Computed values

compound  symmetry  functional  main EELS peak energy (TDDFT) [eV]
Eu1 Ge1 Li2 S4  I$\bar{4}$2m  time-dependent r²SCAN  17.7